DFT results

When Nd3AgSiS7 (space group P63) is calculated with r²SCAN, the strongest infrared line is 492 cm-1, the strongest infrared line's intensity is 1015 km/mol, the total infrared intensity is 5372 km/mol and the highest polar longitudinal frequency is 565 cm-1.

We ran r2SCAN+rVV10 and HSE06 on KFeSe2 (space group C2/c) and found that its strongest infrared line is 245 cm-1, its strongest infrared line's intensity is 208 km/mol, its total infrared intensity is 451 km/mol and its highest polar longitudinal frequency is 303 cm-1.

We ran r2SCAN+rVV10 and r2SCAN on BiCO3 (space group R-3m) and found that its strongest infrared line is 1476 cm-1, its strongest infrared line's intensity is 2019 km/mol, its total infrared intensity is 3575 km/mol and its highest polar longitudinal frequency is 1528 cm-1.

We ran r²SCAN on K2SbF5 (potassium pentafluoroantimonate(III)) (space group Cmcm) and found that its strongest infrared line is 365 cm-1, its strongest infrared line's intensity is 476 km/mol, its total infrared intensity is 1793 km/mol and its highest polar longitudinal frequency is 571 cm-1.

When Sn3WO6 (space group C2/c) is calculated with r2SCAN+rVV10 and r2SCAN, the strongest infrared line is 454 cm-1, the strongest infrared line's intensity is 1096 km/mol, the total infrared intensity is 11988 km/mol and the highest polar longitudinal frequency is 905 cm-1.

When pyrargyrite silver thioantimonite is calculated with r2SCAN+rVV10 and r2SCAN, the strongest infrared line is 248 cm-1, the strongest infrared line's intensity is 509 km/mol, the total infrared intensity is 1389 km/mol and the highest polar longitudinal frequency is 328 cm-1.

When Sc3AlO6 (space group Cmc21) is calculated with r²SCAN, the strongest infrared line is 290 cm-1, the strongest infrared line's intensity is 975 km/mol, the total infrared intensity is 9564 km/mol and the highest polar longitudinal frequency is 848 cm-1.

When SrAl2(P2O7)2 (space group P-1) is calculated with r²SCAN, the strongest infrared line is 1015 cm-1, the strongest infrared line's intensity is 1756 km/mol, the total infrared intensity is 15756 km/mol and the highest polar longitudinal frequency is 1308 cm-1.

When Na4TeO5 (space group P-1) is calculated with r²SCAN, the strongest infrared line is 614 cm-1, the strongest infrared line's intensity is 501 km/mol, the total infrared intensity is 3834 km/mol and the highest polar longitudinal frequency is 706 cm-1.

We ran r²SCAN on SrScSi4N7 (space group P63mc) and found that its strongest infrared line is 812 cm-1, its strongest infrared line's intensity is 3943 km/mol, its total infrared intensity is 17269 km/mol and its highest polar longitudinal frequency is 1064 cm-1.

We ran r²SCAN on Cu2GeS3 (copper germanium sulfide) (space group Cmc21) and found that its strongest infrared line is 404 cm-1, its strongest infrared line's intensity is 242 km/mol, its total infrared intensity is 1227 km/mol and its highest polar longitudinal frequency is 418 cm-1.

We ran r²SCAN on LaAgMo2O8 (silver lanthanum molybdate) (space group I-4) and found that its strongest infrared line is 778 cm-1, its strongest infrared line's intensity is 3810 km/mol, its total infrared intensity is 10312 km/mol and its highest polar longitudinal frequency is 896 cm-1.

When Mg8Mn3O11 (space group R-3m) is calculated with r2SCAN+U and HSE06, the strongest infrared line is 374 cm-1, the strongest infrared line's intensity is 3466 km/mol, the total infrared intensity is 13765 km/mol and the highest polar longitudinal frequency is 697 cm-1.

When BiVO4 (space group Pbcn) is calculated with r²SCAN, the strongest infrared line is 638 cm-1, the strongest infrared line's intensity is 1571 km/mol, the total infrared intensity is 7420 km/mol and the highest polar longitudinal frequency is 901 cm-1.

We ran r²SCAN on cubic perovskite rubidium calcium fluoride and found that its strongest infrared line is 417 cm-1, its strongest infrared line's intensity is 686 km/mol, its total infrared intensity is 1136 km/mol and its highest polar longitudinal frequency is 501 cm-1.

We ran r2SCAN+U and HSE06 on Ca2MnSbO6 (space group P-1) and found that its strongest infrared line is 628 cm-1, its strongest infrared line's intensity is 1130 km/mol, its total infrared intensity is 8510 km/mol and its highest polar longitudinal frequency is 771 cm-1.

When Zn2MnTe3 (space group Cc) is calculated with r2SCAN+rVV10 and PBEsol+U, the strongest infrared line is 177 cm-1, the strongest infrared line's intensity is 168 km/mol, the total infrared intensity is 790 km/mol and the highest polar longitudinal frequency is 212 cm-1.

We ran r2SCAN+U and HSE06 on Ti2VO6 (space group Pnnm) and found that its strongest infrared line is 175 cm-1, its strongest infrared line's intensity is 3700 km/mol, its total infrared intensity is 17958 km/mol and its highest polar longitudinal frequency is 854 cm-1.

We ran r2SCAN+U and HSE06 on SnMoF6 (space group C2/m) and found that its strongest infrared line is 467 cm-1, its strongest infrared line's intensity is 1213 km/mol, its total infrared intensity is 4430 km/mol and its highest polar longitudinal frequency is 632 cm-1.

When K4CuV5O15Cl (space group P4) is calculated with r2SCAN and HSE06, the strongest infrared line is 696 cm-1, the strongest infrared line's intensity is 7793 km/mol, the total infrared intensity is 23839 km/mol and the highest polar longitudinal frequency is 1060 cm-1.

We ran r²SCAN on SrNH (space group Pnma) and found that its strongest infrared line is 152 cm-1, its strongest infrared line's intensity is 599 km/mol, its total infrared intensity is 1710 km/mol and its highest polar longitudinal frequency is 3307 cm-1.

When BaMnO2Se (space group Cmcm) is calculated with r2SCAN and HSE06, the strongest infrared line is 446 cm-1, the strongest infrared line's intensity is 2241 km/mol, the total infrared intensity is 3329 km/mol and the highest polar longitudinal frequency is 669 cm-1.

When Ag2AlSbTe4 (space group I-4) is calculated with r2SCAN+rVV10 and r2SCAN, the strongest infrared line is 292 cm-1, the strongest infrared line's intensity is 500 km/mol, the total infrared intensity is 1527 km/mol and the highest polar longitudinal frequency is 300 cm-1.

When CoBr2·2H2O (space group C2/m) is calculated with r2SCAN+U+rVV10 and PBEsol+U, the strongest infrared line is 3576 cm-1, the strongest infrared line's intensity is 3553 km/mol, the total infrared intensity is 7577 km/mol and the highest polar longitudinal frequency is 3631 cm-1.

When GdTa3O9 (space group C2/m) is calculated with r2SCAN and PBEsol, the strongest infrared line is 230 cm-1, the strongest infrared line's intensity is 2690 km/mol, the total infrared intensity is 19637 km/mol and the highest polar longitudinal frequency is 938 cm-1.

We ran r2SCAN and HSE06 on Ba2AgF8 (space group Immm) and found that its strongest infrared line is 200 cm-1, its strongest infrared line's intensity is 352 km/mol, its total infrared intensity is 1872 km/mol and its highest polar longitudinal frequency is 606 cm-1.

When Ca3UO6 (tricalcium uranate) (space group R-3) is calculated with r²SCAN, the strongest infrared line is 508 cm-1, the strongest infrared line's intensity is 2573 km/mol, the total infrared intensity is 7555 km/mol and the highest polar longitudinal frequency is 679 cm-1.

We ran r2SCAN+U and HSE06 on Na2Co(HPO3)2 (space group P212121) and found that its strongest infrared line is 1078 cm-1, its strongest infrared line's intensity is 1342 km/mol, its total infrared intensity is 6044 km/mol and its highest polar longitudinal frequency is 2513 cm-1.

We ran r2SCAN+rVV10 and r2SCAN on Ag3AsSe4 (space group Pmn21) and found that its strongest infrared line is 260 cm-1, its strongest infrared line's intensity is 218 km/mol, its total infrared intensity is 699 km/mol and its highest polar longitudinal frequency is 282 cm-1.

We ran r²SCAN on BaAg2SnF8 (space group P2/m) and found that its strongest infrared line is 547 cm-1, its strongest infrared line's intensity is 299 km/mol, its total infrared intensity is 2307 km/mol and its highest polar longitudinal frequency is 580 cm-1.

We ran r2SCAN and HSE06 on Al3Sn(BO3)4 (space group R32) and found that its strongest infrared line is 1260 cm-1, its strongest infrared line's intensity is 4952 km/mol, its total infrared intensity is 19509 km/mol and its highest polar longitudinal frequency is 1422 cm-1.

We ran r²SCAN on Ca2MgS3 (space group Immm) and found that its strongest infrared line is 216 cm-1, its strongest infrared line's intensity is 605 km/mol, its total infrared intensity is 2969 km/mol and its highest polar longitudinal frequency is 375 cm-1.